Simulation summary

Ca2ZnSnO5 (space group Cmc21, no. 36), T = 300 K; r2SCAN; phonon frequency below which 50% of the heat is carried for a grain size of 100 nm 107 cm⁻¹; phonon frequency below which 90% of the heat is carried for a grain size of 100 nm 258 cm⁻¹
α-CdSO4 (space group Pmn21), at 300 K; r2SCAN; phonon frequency below which 50% of the heat is carried for a grain size of 100 nm 72 cm⁻¹
MnBO3 (space group C2/c, no. 15), T = 600 K; r²SCAN+U; phonon frequency below which 50% of the heat is carried for a grain size of 100 nm 150 cm⁻¹; phonon frequency below which 90% of the heat is carried for a grain size of 100 nm 329 cm⁻¹
zinc diarsenide (space group P21/c, no. 14), T = 600 K; r2SCAN; phonon frequency below which 50% of the heat is carried for a grain size of 100 nm 48 cm⁻¹; phonon frequency below which 90% of the heat is carried for a grain size of 100 nm 109 cm⁻¹
AgTaWO6 (space group R3, no. 146), T = 600 K; r2SCAN; phonon frequency below which 50% of the heat is carried for a grain size of 100 nm 112 cm⁻¹; phonon frequency below which 90% of the heat is carried for a grain size of 100 nm 358 cm⁻¹
germanium(IV) sulfate (space group C2/c, no. 15), T = 300 K; r²SCAN+rVV10; phonon frequency below which 50% of the heat is carried for a grain size of 100 nm 64 cm⁻¹; phonon frequency below which 90% of the heat is carried for a grain size of 100 nm 234 cm⁻¹
holmium orthovanadate (space group I41/a, no. 88), T = 600 K; r2SCAN; phonon frequency below which 50% of the heat is carried for a grain size of 100 nm 80 cm⁻¹; phonon frequency below which 90% of the heat is carried for a grain size of 100 nm 351 cm⁻¹
BaVN2 (space group Cmce, no. 64), T = 300 K; r2SCAN; phonon frequency below which 50% of the heat is carried for a grain size of 100 nm 84 cm⁻¹; phonon frequency below which 90% of the heat is carried for a grain size of 100 nm 350 cm⁻¹
TlDyS2 (space group R-3m, no. 166), T = 300 K; r²SCAN+rVV10; phonon frequency below which 50% of the heat is carried for a grain size of 100 nm 82 cm⁻¹; phonon frequency below which 90% of the heat is carried for a grain size of 100 nm 189 cm⁻¹
copper(I) oxide (space group I41/amd, no. 141), T = 300 K; r2SCAN; phonon frequency below which 50% of the heat is carried for a grain size of 100 nm 122 cm⁻¹; phonon frequency below which 90% of the heat is carried for a grain size of 100 nm 287 cm⁻¹
CoAuS2 (space group P63/mmc, no. 194), T = 600 K; r2SCAN; phonon frequency below which 50% of the heat is carried for a grain size of 100 nm 144 cm⁻¹; phonon frequency below which 90% of the heat is carried for a grain size of 100 nm 251 cm⁻¹
potassium hydride (space group Fm-3m, no. 225), T = 300 K; r2SCAN; phonon frequency below which 50% of the heat is carried for a grain size of 100 nm 88 cm⁻¹; phonon frequency below which 90% of the heat is carried for a grain size of 100 nm 120 cm⁻¹